Formula, Symmetry, Functional, Result, measured
OSeTh, "P4/nmm, No. 129", DFT (LDA), a-axis lattice constant 3.975 Å; unit cell dimension c 6.929 Å, "a = 4.04, c = 7.02 Å (PbFCl type)"
CuF₆Ge, "P1̄, No. 2", hybrid DFT (HSE06), a-axis lattice constant 4.994 Å; b lattice parameter 5.154 Å; unit cell dimension c 5.210 Å; ρ_calc 4.136 g/cm³; average nearest-neighbor distance 1.813 Å; minimum first-shell distance around Cu 1.936 Å, -